{"formula": "SrAgAs", "sg": "P63/mmc", "case": "holes", "xc": "HSE06+SOC", "Seebeck coefficient at 600 K and a carrier concentration of 1e+18 cm⁻³ [μV/K]": 363, "Seebeck coefficient at 600 K and a carrier concentration of 1e+19 cm⁻³ [μV/K]": 232, "Seebeck coefficient at 600 K and a carrier concentration of 1e+20 cm⁻³ [μV/K]": 105}
{"formula": "tetragonal YAgCr₂O₈", "sg": "I-4", "case": "hole carriers", "xc": "r2SCAN+SOC", "remark": "The undoped crystal's own electrons and holes change the coefficient by 10 μV/K or more up to 10¹⁸ per cm³ at 900 K, and the second set's often at heavier doping and lower temperature too. Those values hang on the gap, and on giving electrons and holes the same relaxation time. r2SCAN usually makes a gap too narrow. HSE06 gives these bands a gap of 2.37 eV; The holes are so heavy that they may hop rather than move in bands, which the calculation assumes", "Seebeck coefficient at 600 K and a carrier concentration of 1e+18 cm⁻³ [μV/K]": 815, "Seebeck coefficient at 600 K and a carrier concentration of 1e+19 cm⁻³ [μV/K]": 617, "Seebeck coefficient at 600 K and a carrier concentration of 1e+20 cm⁻³ [μV/K]": 419, "Seebeck coefficient at 600 K and a carrier concentration of 1e+21 cm⁻³ [μV/K]": 220}
{"formula": "trigonal ZrP₂O₆F₂", "sg": "P-3m1", "case": "hole carriers", "xc": "HSE06+SOC", "Seebeck coefficient at 600 K and a carrier concentration of 1e+18 cm⁻³ [μV/K]": 713, "Seebeck coefficient at 600 K and a carrier concentration of 1e+19 cm⁻³ [μV/K]": 514, "Seebeck coefficient at 600 K and a carrier concentration of 1e+20 cm⁻³ [μV/K]": 317, "Seebeck coefficient at 600 K and a carrier concentration of 1e+21 cm⁻³ [μV/K]": 124}
{"formula": "double perovskite Ba₂ScSbO₆", "case": "mobile electrons", "xc": "r2SCAN+SOC", "Seebeck coefficient at 600 K and a carrier concentration of 1e+18 cm⁻³ [μV/K]": -610, "Seebeck coefficient at 600 K and a carrier concentration of 1e+19 cm⁻³ [μV/K]": -412, "Seebeck coefficient at 600 K and a carrier concentration of 1e+20 cm⁻³ [μV/K]": -221, "Seebeck coefficient at 600 K and a carrier concentration of 1e+21 cm⁻³ [μV/K]": -75}
{"formula": "trigonal Sn₃SeS₂", "sg": "P-3m1", "case": "mobile electrons", "xc": "r2SCAN+SOC", "remark": "The undoped crystal's own electrons and holes change the coefficient by 10 μV/K or more up to 10¹⁸ per cm³ at 300 K, up to 10¹⁹ at 600 K and up to 10²⁰ at 900 K, and the second set's often at heavier doping and lower temperature too. Those values hang on the gap, and on giving electrons and holes the same relaxation time. r2SCAN usually makes a gap too narrow. HSE06 gives these bands a gap of 0.16 eV", "Seebeck coefficient at 600 K and a carrier concentration of 1e+18 cm⁻³ [μV/K]": -43, "Seebeck coefficient at 600 K and a carrier concentration of 1e+19 cm⁻³ [μV/K]": -107, "Seebeck coefficient at 600 K and a carrier concentration of 1e+20 cm⁻³ [μV/K]": -157, "Seebeck coefficient at 600 K and a carrier concentration of 1e+21 cm⁻³ [μV/K]": -54}
{"formula": "BaV2O6", "sg": "C222", "case": "holes", "xc": "HSE06+SOC", "Seebeck coefficient at 600 K and a carrier concentration of 1e+18 cm⁻³ [μV/K]": 729, "Seebeck coefficient at 600 K and a carrier concentration of 1e+19 cm⁻³ [μV/K]": 531, "Seebeck coefficient at 600 K and a carrier concentration of 1e+20 cm⁻³ [μV/K]": 333, "Seebeck coefficient at 600 K and a carrier concentration of 1e+21 cm⁻³ [μV/K]": 139}
{"formula": "rhombohedral CdZnTeSe", "sg": "R3m", "case": "mobile electrons", "xc": "HSE06+SOC", "Seebeck coefficient at 600 K and a carrier concentration of 1e+18 cm⁻³ [μV/K]": -317, "Seebeck coefficient at 600 K and a carrier concentration of 1e+19 cm⁻³ [μV/K]": -141, "Seebeck coefficient at 600 K and a carrier concentration of 1e+20 cm⁻³ [μV/K]": -44}
{"formula": "monoclinic ZnGa₂Se₂S₂", "sg": "C2", "case": "mobile electrons", "xc": "HSE06+SOC", "Seebeck coefficient at 600 K and a carrier concentration of 1e+18 cm⁻³ [μV/K]": -384, "Seebeck coefficient at 600 K and a carrier concentration of 1e+19 cm⁻³ [μV/K]": -197, "Seebeck coefficient at 600 K and a carrier concentration of 1e+20 cm⁻³ [μV/K]": -71}
{"formula": "cubic Tl₃VSe₄", "sg": "I-43m", "case": "mobile electrons", "xc": "r2SCAN+SOC", "Seebeck coefficient at 600 K and a carrier concentration of 1e+18 cm⁻³ [μV/K]": -792, "Seebeck coefficient at 600 K and a carrier concentration of 1e+19 cm⁻³ [μV/K]": -594, "Seebeck coefficient at 600 K and a carrier concentration of 1e+20 cm⁻³ [μV/K]": -396, "Seebeck coefficient at 600 K and a carrier concentration of 1e+21 cm⁻³ [μV/K]": -200}
{"formula": "monoclinic Zr₂TiPd₄As₄", "sg": "Pm", "case": "hole carriers", "xc": "r2SCAN+SOC", "remark": "The undoped crystal's own electrons and holes change the coefficient by 10 μV/K or more up to 10²⁰ per cm³ at 300 K, up to 10²¹ at 600 K and up to 10²¹ at 900 K, and the second set's often at heavier doping and lower temperature too. Those values, of which some even have their sign reversed, hang on the overlap, and on giving electrons and holes the same relaxation time. r2SCAN can close a real gap. HSE06 gives these bands no gap", "Seebeck coefficient at 600 K and a carrier concentration of 1e+18 cm⁻³ [μV/K]": 1, "Seebeck coefficient at 600 K and a carrier concentration of 1e+19 cm⁻³ [μV/K]": 2, "Seebeck coefficient at 600 K and a carrier concentration of 1e+20 cm⁻³ [μV/K]": 5, "Seebeck coefficient at 600 K and a carrier concentration of 1e+21 cm⁻³ [μV/K]": 30}
{"formula": "rhombohedral La₂MgGeO₆", "sg": "R-3", "case": "hole carriers", "xc": "r2SCAN+SOC", "Seebeck coefficient at 600 K and a carrier concentration of 1e+18 cm⁻³ [μV/K]": 830, "Seebeck coefficient at 600 K and a carrier concentration of 1e+19 cm⁻³ [μV/K]": 632, "Seebeck coefficient at 600 K and a carrier concentration of 1e+20 cm⁻³ [μV/K]": 434, "Seebeck coefficient at 600 K and a carrier concentration of 1e+21 cm⁻³ [μV/K]": 235}
{"formula": "tetragonal Mg₂SeS", "sg": "P-4m2", "case": "mobile electrons", "xc": "HSE06+SOC", "Seebeck coefficient at 600 K and a carrier concentration of 1e+18 cm⁻³ [μV/K]": -410, "Seebeck coefficient at 600 K and a carrier concentration of 1e+19 cm⁻³ [μV/K]": -219, "Seebeck coefficient at 600 K and a carrier concentration of 1e+20 cm⁻³ [μV/K]": -77}
{"formula": "CaFe2O4-type strontium indium oxide", "case": "mobile electrons", "xc": "HSE06+SOC", "Seebeck coefficient at 600 K and a carrier concentration of 1e+18 cm⁻³ [μV/K]": -417, "Seebeck coefficient at 600 K and a carrier concentration of 1e+19 cm⁻³ [μV/K]": -226, "Seebeck coefficient at 600 K and a carrier concentration of 1e+20 cm⁻³ [μV/K]": -76}
{"formula": "trigonal Bi₂Mg₄O₉", "sg": "P-3c1", "case": "mobile electrons", "xc": "r2SCAN+SOC", "Seebeck coefficient at 600 K and a carrier concentration of 1e+18 cm⁻³ [μV/K]": -446, "Seebeck coefficient at 600 K and a carrier concentration of 1e+19 cm⁻³ [μV/K]": -254}
{"formula": "monoclinic BiInS₂", "sg": "C2/c", "case": "mobile electrons", "xc": "HSE06+SOC", "Seebeck coefficient at 600 K and a carrier concentration of 1e+21 cm⁻³ [μV/K]": 0}
{"formula": "orthorhombic bismuth trioxide", "sg": "Pbcn", "case": "mobile electrons", "xc": "HSE06+SOC", "Seebeck coefficient at 600 K and a carrier concentration of 1e+18 cm⁻³ [μV/K]": -520, "Seebeck coefficient at 600 K and a carrier concentration of 1e+19 cm⁻³ [μV/K]": -324, "Seebeck coefficient at 600 K and a carrier concentration of 1e+20 cm⁻³ [μV/K]": -143, "Seebeck coefficient at 600 K and a carrier concentration of 1e+21 cm⁻³ [μV/K]": -39}
{"formula": "monoclinic BiAsSe₃", "sg": "P2₁/m", "case": "mobile electrons", "xc": "HSE06+SOC", "Seebeck coefficient at 600 K and a carrier concentration of 1e+18 cm⁻³ [μV/K]": -496, "Seebeck coefficient at 600 K and a carrier concentration of 1e+19 cm⁻³ [μV/K]": -312, "Seebeck coefficient at 600 K and a carrier concentration of 1e+20 cm⁻³ [μV/K]": -155, "Seebeck coefficient at 600 K and a carrier concentration of 1e+21 cm⁻³ [μV/K]": -69}
{"formula": "cubic HoAl₃", "sg": "Pm-3m", "case": "hole carriers", "xc": "r2SCAN+SOC", "remark": "The undoped crystal's own electrons and holes change the coefficient by 10 μV/K or more up to 10²¹ per cm³ at 300 K, up to 10²¹ at 600 K and up to 10²¹ at 900 K, and the second set's often at heavier doping and lower temperature too. Those values, of which some even have their sign reversed, hang on the overlap, and on giving electrons and holes the same relaxation time. r2SCAN can close a real gap. In the DFT code and without spin-orbit coupling, HSE06 gives these bands no gap", "Seebeck coefficient at 600 K and a carrier concentration of 1e+18 cm⁻³ [μV/K]": 0, "Seebeck coefficient at 600 K and a carrier concentration of 1e+19 cm⁻³ [μV/K]": 0, "Seebeck coefficient at 600 K and a carrier concentration of 1e+20 cm⁻³ [μV/K]": 0, "Seebeck coefficient at 600 K and a carrier concentration of 1e+21 cm⁻³ [μV/K]": -1}
{"formula": "rhombohedral yttrium monoaluminate", "sg": "R-3c", "case": "mobile electrons", "xc": "HSE06+SOC", "Seebeck coefficient at 600 K and a carrier concentration of 1e+18 cm⁻³ [μV/K]": -692, "Seebeck coefficient at 600 K and a carrier concentration of 1e+19 cm⁻³ [μV/K]": -494, "Seebeck coefficient at 600 K and a carrier concentration of 1e+20 cm⁻³ [μV/K]": -297, "Seebeck coefficient at 600 K and a carrier concentration of 1e+21 cm⁻³ [μV/K]": -120}
{"formula": "orthorhombic Ba₄B₂ON₄", "sg": "Cmce", "case": "hole carriers", "xc": "HSE06+SOC", "Seebeck coefficient at 600 K and a carrier concentration of 1e+18 cm⁻³ [μV/K]": 718, "Seebeck coefficient at 600 K and a carrier concentration of 1e+19 cm⁻³ [μV/K]": 520, "Seebeck coefficient at 600 K and a carrier concentration of 1e+20 cm⁻³ [μV/K]": 322, "Seebeck coefficient at 600 K and a carrier concentration of 1e+21 cm⁻³ [μV/K]": 131}
{"formula": "CaO2", "sg": "C2/c", "case": "holes", "xc": "HSE06+SOC", "Seebeck coefficient at 600 K and a carrier concentration of 1e+18 cm⁻³ [μV/K]": 814, "Seebeck coefficient at 600 K and a carrier concentration of 1e+19 cm⁻³ [μV/K]": 616, "Seebeck coefficient at 600 K and a carrier concentration of 1e+20 cm⁻³ [μV/K]": 418, "Seebeck coefficient at 600 K and a carrier concentration of 1e+21 cm⁻³ [μV/K]": 224}
{"formula": "rhombohedral GaAlO₂", "sg": "R-3m", "case": "hole carriers", "xc": "HSE06+SOC", "Seebeck coefficient at 600 K and a carrier concentration of 1e+18 cm⁻³ [μV/K]": 102, "Seebeck coefficient at 600 K and a carrier concentration of 1e+19 cm⁻³ [μV/K]": 124, "Seebeck coefficient at 600 K and a carrier concentration of 1e+20 cm⁻³ [μV/K]": 64}
{"formula": "hexagonal AuAlS₂", "sg": "P6₃/mmc", "case": "mobile electrons", "xc": "r2SCAN+SOC", "Seebeck coefficient at 600 K and a carrier concentration of 1e+18 cm⁻³ [μV/K]": -529, "Seebeck coefficient at 600 K and a carrier concentration of 1e+19 cm⁻³ [μV/K]": -333, "Seebeck coefficient at 600 K and a carrier concentration of 1e+20 cm⁻³ [μV/K]": -152, "Seebeck coefficient at 600 K and a carrier concentration of 1e+21 cm⁻³ [μV/K]": -44}
{"formula": "rock-salt LuBi", "sg": "Fm-3m", "case": "holes", "xc": "r2SCAN+SOC", "remark": "The undoped crystal's own electrons and holes change the coefficient by 10 μV/K or more up to 10²¹ per cm³ at 300 K, up to 10²¹ at 600 K and up to 10²¹ at 900 K, and the second set's often at heavier doping and lower temperature too. Those values, of which some even have their sign reversed, hang on the overlap, and on giving electrons and holes the same relaxation time. r2SCAN can close a real gap. HSE06 gives these bands no gap", "Seebeck coefficient at 600 K and a carrier concentration of 1e+18 cm⁻³ [μV/K]": -12, "Seebeck coefficient at 600 K and a carrier concentration of 1e+19 cm⁻³ [μV/K]": -12, "Seebeck coefficient at 600 K and a carrier concentration of 1e+20 cm⁻³ [μV/K]": -12, "Seebeck coefficient at 600 K and a carrier concentration of 1e+21 cm⁻³ [μV/K]": -3}